Calculated properties

Task: estimate the PET-OMat-S (machine-learned potential) result for hcp Ti.
Answer: cell volume 34.64 Å³ and number of atoms in the cell 2

Task: estimate the PBE result for YScN2 [P4/mmm].
Answer: cell volume (4 atoms) 52.89 Å³

Q: What does vdW-DF-cx give for hexagonal GeSb4Te7?
A: The unit-cell volume is 369.1 Å³, the number of atoms in the cell is 12 and the volume per atom is 30.76 Å³.

Task: estimate the r2SCAN+D3(BJ) result for trigonal GaInSe2 [P-3m1, no. 164].
Answer: conventional cell volume (8 atoms) 216.1 Å³

Q: What does B3LYP give for triclinic K2Mo2O7 [P-1, no. 2]?
A: The unit cell volume is 375.1 Å³, the number of formula units Z is 2 and the volume per atom is 17.05 Å³.

Q: What does r2SCAN give for Pd6AlSn [Amm2]?
A: The unit-cell volume is 733.5 Å³ and the number of formula units Z is 6.

Q: What does PBEsol give for ThCr2Si2-type As2BaRh2 [I4/mmm, no. 139]?
A: The cell volume (Z = 2) is 208.9 Å³ and the volume per atom is 20.89 Å³.

Task: estimate the rVV10 result for orthorhombic P4Se3 [Pnma, no. 62].
Answer: cell volume 744.2 Å³ and number of atoms in the cell 28

Task: estimate the HSE06 result for monoclinic CaCu3Ni4O48V16 [C2, no. 5].
Answer: unit cell volume 1940 Å³ and number of formula units Z 2

Q: What does GAM give for monoclinic CaCu3Ge2O12Si2 [C2/m, no. 12]?
A: The unit-cell volume is 374.8 Å³ and the number of atoms in the cell is 40.

Task: estimate the r2SCAN result for monoclinic Mn4NbTi3 [C2/m, no. 12].
Answer: cell volume 425.4 Å³, number of formula units Z 4 and volume per atom 13.29 Å³

Q: What does PET-OMat-S (machine-learned potential) give for tetragonal CGe4 [I-4m2, no. 119]?
A: The unit-cell volume (20 atoms) is 370.3 Å³.

Q: What does r2SCAN give for tetragonal Pb4SSe2Te [P4mm, no. 99]?
A: The volume of the unit cell is 243.7 Å³ and the number of formula units Z is 1.

Q: What does PBEsol give for monoclinic AsBa2Ge2P3 [C2, no. 5]?
A: The volume of the conventional unit cell is 414.1 Å³ and the number of formula units Z is 2.

Q: What does r2SCAN+D4 give for monoclinic AlGeTe3 [C2/m, no. 12]?
A: The volume of the conventional unit cell is 603.6 Å³ and the number of formula units Z is 4.

Q: What does LDA give for MnP-type NiSi [Pnma]?
A: The unit-cell volume is 91.70 Å³, the number of atoms in the cell is 8 and the volume per atom is 11.46 Å³.

Q: What does r2SCAN+D3(BJ) give for CuAu-ordered Ga2AsP [P-4m2]?
A: The unit cell volume is 85.61 Å³ and the number of atoms in the cell is 4.

Task: estimate the r2SCAN+rVV10 result for Ag13Ga2 [P-1].
Answer: volume of the unit cell 251.2 Å³ and number of formula units Z 1

Task: estimate the r2SCAN result for rhombohedral Co9Ni8Y2 [R-3m, no. 166].
Answer: unit cell volume (hexagonal axes, Z = 3) 707.9 Å³

Task: estimate the PBEsol result for trigonal CdCu7S5Se3 [P3m1, no. 156].
Answer: unit cell volume (16 atoms) 300.0 Å³

Task: estimate the r2SCAN result for monoclinic C3Cu3Mo4Y2 [C2/c, no. 15].
Answer: unit cell volume (Z = 4) 678.7 Å³

Q: What does r2SCAN give for BaNiUS3 [Cmcm]?
A: The conventional cell volume is 547.0 Å³ and the number of atoms in the cell is 24.

Q: What does r2SCAN+rVV10+SOC give for hexagonal NbNiSi [P-62m, no. 189]?
A: The volume of the unit cell (9 atoms) is 120.3 Å³.

Q: What does MACE-MPA-0 (machine-learned potential) give for Mg2AuAlTe4 [I-42m]?
A: The unit-cell volume is 523.9 Å³, the number of formula units Z is 2 and the volume per atom is 32.74 Å³.